Computed values

Compound; Space group; Case; Functional; Remark; Result
Sr3P2; C2/m, #12; Ge replacing P (Ge_P); the study of a defect (r²SCAN+rVV10, against HSE06's band edges); -; defect formation energy (DFE) with EF at the center of the band gap, under defect-favoring growth conditions 0.86 eV
Al2SrS4; I422, #97; -; LMBJ; -; harmonic mean of the directional hole effective masses 1.681 mₑ
hexagonal Mg(0001)/cubic V3Ge(111); -; -; r²SCAN+rVV10; -; "ideal work of separation 2.27 J/m²; shortest distance across the interface 2.73 Å; contact potential -0.0405 eV"
HgCd2S2Te; Imm2, #44; -; Stillinger-Weber (force field); -; lowest Γ-point phonon frequency excluding acoustic modes (imaginary reported as negative) 65.35 cm-1
Au2NiSi; I-4m2, #119; -; GGA-PBEsol; -; lowest Γ-point phonon frequency excluding acoustic modes (imaginary reported as negative) -114.8 cm-1
Si3GeO8; P1; -; GGA-PBEsol; -; "ω_max(Γ) of the simulation cell 1143 cm-1; mixing energy relative to GeO2 and SiO2 in the Ama2 structure 7.107 meV/atom"
LiNO3; R-3c, #167; hole carriers; HSE06+SOC; -; "thermopower S with 1e+18 carriers/cm³ at room temperature 852 μV/K; thermopower S with 1e+19 carriers/cm³ at room temperature 653 μV/K; thermopower S with 1e+20 carriers/cm³ at room temperature 455 μV/K; thermopower S with 1e+21 carriers/cm³ at room temperature 256 μV/K"
V4C2SnGe; P-6m2, #187; -; GGA-PBEsol; -; ΔEf -0.51 eV atom⁻¹
largely disordered Cd on Al2O3, with 4.5 interfacial O atoms per nm²; -; -; r²SCAN; "a learned potential made the glass; this method failed its lab check"; gate electrode EWF 5.090 eV
Y2SrBa3Sb2O12; R3, #146; -; r²SCAN; -; "dimensionless Fröhlich coupling strength for electrons 2.36; electron-polaron binding energy Eb 130 meV; e⁻ polaron eff. mass 0.70 mₑ; averaged LO-phonon energy ELO 53 meV"
monoclinic ScAl3N4(010)/single-layer MoS2; -; -; r²SCAN+rVV10; "an idealized interface; this method failed its lab check"; "inverse interface capacitance with both electronic and lattice screening 3.6 m²/F; ΔEOT (relaxed ions) 1.2 Å"
Al2InAs3; Cmc21; -; GGA-PBEsol; -; bulk modulus B 67 GPa
In4RhCa; Cmcm, #63; -; r²SCAN; -; ΔEf -0.50 eV atom⁻¹
BiAg; P2_1/m, #11; -; r²SCAN+rVV10; -; "ε1 at 633 nm -13; imaginary part of the dielectric constant at a wavelength of 633 nm 20"
Sc3SnO2; P63/mmc; on the lattice of Sc3SnN2; GGA-PBEsol; -; calculated E_gap 0.00 eV
HgK2Po2; Ibam, #72; -; r²SCAN+rVV10; -; "principal EFG component Vzz at the K site 0.91 ×10²¹ V/m²; EFG asymmetry (K) 0.57; unsigned quadrupole coupling constant (QCC) of K 1.32 MHz; highest pure quadrupole resonance frequency of potassium 0.696 MHz; principal EFG component Vzz at the Po site -74.3 ×10²¹ V/m²; EFG asymmetry (Po) 0.01"